{"formula": "Sc3PN", "sg": "Cmcm", "xc": "r2SCAN meta-GGA", "B [GPa]": 123}
{"formula": "PON", "sg": "P1", "xc": "r2SCAN meta-GGA", "B [GPa]": 52.9, "experimental value": "PON (cristobalite-type, I-42d): bulk modulus = 59.8 GPa (single crystal, 298 K, fourth-order Birch-Murnaghan fit to 55 GPa, single-crystal X-ray diffraction)"}
{"formula": "Mo2S3", "sg": "P2_1/m", "xc": "r2SCAN meta-GGA", "B [GPa]": 105}
{"formula": "C8H17BrN2", "sg": "P21", "xc": "r²SCAN+rVV10", "B [GPa]": 12.9}
{"formula": "Ta6Ba11S26", "sg": "P1", "xc": "r²SCAN+rVV10", "B [GPa]": 40.2}
{"formula": "CrZrB", "sg": "P4/nmm", "xc": "r2SCAN meta-GGA", "B [GPa]": 177}
{"formula": "n = 3 Ruddlesden-Popper Ti3Ca4O10", "xc": "r2SCAN meta-GGA", "B [GPa]": 165}
{"formula": "In2Te2Se", "sg": "I4_1md", "xc": "r²SCAN+rVV10", "B [GPa]": 15.6}